Lu3Sc3TaO12 in #146 by MACE-MPA-0 (machine-learned potential) -> cell volume V (hexagonal axes) 703.9 Å³, number of formula units Z 3
HfZr5FeAs2 in #38 by r²SCAN -> cell volume V 346.3 Å³, number of formula units Z 2
SrMgPt2Si2 in #164 by r2SCAN+SOC -> cell volume V 115.0 Å³, number of formula units Z 1
Ba2Co3O8 in #166 by r²SCAN -> cell volume V (hexagonal axes) 514.8 Å³, number of atoms in the cell 39
BaMgS2 in Pmmn by PET-OMat-S (machine-learned potential) -> cell volume V (Z = 2) 207.6 Å³, volume per atom 25.95 Å³
ScAlBr6 in Fm-3m by PET-MAD-S 1.6+D3(BJ) (machine-learned potential) -> cell volume V (Z = 4) 1075 Å³
MnI2 (manganese diiodide) in #164 by r2SCAN+rVV10 -> cell volume V 100.2 Å³, number of atoms in the cell 3
MnFe2Co in Pmmm by MEAM (force field) -> cell volume V 46.41 Å³, number of formula units Z 1
In2Al2PSb3 in #99 by PBEsol -> cell volume V 194.0 Å³, number of formula units Z 1
NaFeSnO4 in P21/c by r2SCAN+U -> cell volume V 630.0 Å³, number of atoms in the cell 56, volume per atom 11.25 Å³
Mo3Te4 in R-3 by r2SCAN+rVV10 -> cell volume V (hexagonal axes, Z = 6) 1075 Å³
TaNbB2 in #166 by PBEsol -> cell volume V (hexagonal axes) 143.7 Å³, number of atoms in the cell 12, volume per atom 11.98 Å³